DFT results

formula, symmetry, functional, remark, result
LiNb₂CO₂, P3̄m1, DFT (r2SCAN), -, magnetic moment 0.00 μB/formula unit
V₂P, Pnma, r²SCAN+rVV10, -, total magnetic moment 0.00 μB per formula unit
Ba₅In₂Sn, I4/mcm, r²SCAN+rVV10, -, total spin moment 1.65 μB per formula unit
YWN₃, C2/c, HSE06+D3, -, magnetic moment 0.00 μB/formula unit
HfMn, P-6m2, revPBE, not the ground state, total magnetic moment per formula unit 2.9 μB
Ni₂Pd₂Cu, Cmcm, optB86b-vdW, another spin order may be lower, total magnetic moment per formula unit 1.75 μB
AlTiN₂, R3̄m, DFT (r2SCAN), -, total spin moment 0.00 μB per formula unit
inverse trirutile WV₂O₆, -, r²SCAN+D3(BJ), other calculations of this phase find no net moment, magnetic moment 4.00 μB/formula unit
LiTaOCl₄, I4̄, r²SCAN+rVV10, -, net moment 0.00 μB/formula unit
CrOsO₄, P2/c, r²SCAN+U, -, magnetic moment 0.00 μB per formula unit
CuFeO(AsO₄), Pnma, DFT (r2SCAN), -, net moment per formula unit 0.00 μB
NaSrZnSiC₆, R3m, DFT (r2SCAN), -, total magnetic moment 0.00 μB per formula unit
KAgCu₂Te₂, C2/m, r²SCAN+rVV10, -, total magnetic moment per formula unit 0.00 μB
Na₂B₁₄P₂O₅N₁₄H₂, P1̄, r²SCAN+rVV10, -, total magnetic moment per formula unit 0.00 μB
LiSrCuO₂, P1̄, DFT (r2SCAN), -, total spin moment 0.00 μB/formula unit
K₂CuCo₂(SH)S₃, Aem2, DFT (r2SCAN), -, net moment 0.00 μB/formula unit
Pd₉Si₂, Pnma, DFT (PBEsol), -, net moment 0.00 μB/formula unit
Ho3NiBi3, I-4m2, DFT (r2SCAN), 4f moments left out, magnetic moment 0.00 μB per formula unit
SnHPO3, Cc, r²SCAN+rVV10, -, magnetic moment 0.00 μB per formula unit
VSn₃, P4₂/mnm, DFT (r2SCAN), -, magnetic moment 0.00 μB per formula unit
Cs₄Fe₃I₅O₂₄, P2/m, r²SCAN+U, the magnetic order is undecided, magnetic moment per formula unit 4.76 μB
olivine LiFePO₄, -, r²SCAN+D4, in its own antiferromagnetic order, total spin moment 0.00 μB per formula unit
SnSi, P6₃mc, HSE06+D3, -, magnetic moment 0.00 μB/formula unit
AgGeTaO5, C2/c, DFT (r2SCAN), -, total magnetic moment 0.00 μB per formula unit